DFT results

According to r2SCAN meta-GGA, MnIrCoPb (#44) has a cell volume V of 124.0 Å³, a number of atoms in the cell of 8 and a volume per atom of 15.50 Å³. According to r2SCAN meta-GGA, MgTaRh₂ (#225) has a cell volume V (Z = 4) of 244.2 Å³ and a volume per atom of 15.26 Å³. According to r2SCAN meta-GGA, Y₃MgAl₂ (#164) has a cell volume V of 293.4 Å³, a number of atoms in the cell of 12 and a volume per atom of 24.45 Å³. According to r2SCAN+rVV10, Bi2S3 (Pnma) has a cell volume V of 477.4 Å³ and a number of atoms in the cell of 20. According to r2SCAN meta-GGA, CoNi₂InSb (#156) has a cell volume V (Z = 1) of 76.37 Å³. At the r2SCAN+rVV10 level, Hg₂TiO₄ (#70) shows a cell volume V (Z = 8) of 845.6 Å³. At the PET-OMat-S (machine-learned potential) level, CaAl2Si2-type BaCd2As2 (P-3m1) shows a cell volume V (Z = 1) of 142.3 Å³. At the HSE06 hybrid DFT level, orthorhombic TiNiSi (Pnma) shows a cell volume V of 154.4 Å³, a number of formula units Z of 4 and a volume per atom of 12.86 Å³. According to r2SCAN meta-GGA, BeCdSi2As4 (I-4) has a cell volume V of 342.4 Å³, a number of formula units Z of 2 and a volume per atom of 21.40 Å³. At the r2SCAN meta-GGA level, Mn2Co4SiGe (P4/mmm) shows a cell volume V (8 atoms) of 89.50 Å³ and a volume per atom of 11.19 Å³. At the rSCAN level, zinc-blende GaAs (F-43m) shows a cell volume V (8 atoms) of 183.3 Å³. At the PET-OMat-S (machine-learned potential) level, Ge₂SiN₄ (#6) shows a cell volume V (14 atoms) of 167.6 Å³ and a volume per atom of 11.97 Å³. At the PET-MAD-S 1.6+D3(BJ) (machine-learned potential) level, tetradymite Bi₂Te₂S shows a cell volume V (hexagonal axes, Z = 3) of 469.6 Å³. According to r2SCAN meta-GGA, silver tetrachloroaluminate (AgAlCl₄) (#112) has a cell volume V (Z = 2) of 350.9 Å³. At the r2SCAN+U level, Ag₂HfVO₅ (#129) shows a cell volume V (Z = 2) of 233.3 Å³. According to MS-B86bl, IrRhIn4 (P4/mmm) has a cell volume V of 127.5 Å³, a number of atoms in the cell of 6 and a volume per atom of 21.25 Å³. At the PBE+D3(BJ) level, HfSSe (#156) shows a cell volume V of 68.58 Å³ and a number of atoms in the cell of 3. According to DFT (PBEsol), Ba₂CaSnSe₄ (#10) has a cell volume V (8 atoms) of 243.4 Å³. According to DFT (PBEsol), Zr₆FeTe₂ (#189) has a cell volume V of 184.4 Å³, a number of atoms in the cell of 9 and a volume per atom of 20.49 Å³. At the DFT (PBEsol) level, Au₂CdSnS₃Te (#8) shows a cell volume V (Z = 2) of 403.0 Å³. According to DFT (PBEsol), K₂Hg₂STeSe (#8) (remark: doubtful) has a cell volume V (14 atoms) of 438.2 Å³. According to HSE06 hybrid DFT, Ge₃C (#164) has a cell volume V (Z = 2) of 136.7 Å³. At the r2SCAN meta-GGA level, Mn₂CoAs₃ (#166) shows a cell volume V (hexagonal axes, Z = 3) of 293.4 Å³. According to DFT-LDA, La₂Os₃Rh (#194) has a cell volume V of 220.2 Å³ and a number of formula units Z of 2. At the DFT (PBEsol) level, IrRhZnGa (#216) shows a cell volume V of 213.6 Å³ and a number of formula units Z of 4. According to DFT (PBEsol), RuIrCuNi (#99) has a cell volume V of 49.62 Å³ and a number of atoms in the cell of 4. At the DFT (PBE) level, NbTaGa6 (C2/m) shows a cell volume V of 258.3 Å³ and a number of formula units Z of 2. According to rev-vdW-DF2, SBr (Aea2) has a cell volume V of 446.8 Å³ and a number of formula units Z of 8. According to DFT (PBEsol), CsH₂N (#1) has a cell volume V (Z = 1) of 74.48 Å³. According to MS2, HfRu₂Ge (#123) has a cell volume V of 59.43 Å³, a number of formula units Z of 1 and a volume per atom of 14.86 Å³. According to r2SCAN meta-GGA, SrZr2VN5 (Cmc21) has a cell volume V of 492.5 Å³ and a number of formula units Z of 4. According to DFT (PBE), W6ZnSiSe6 (P-6) has a cell volume V of 274.3 Å³ and a number of formula units Z of 1.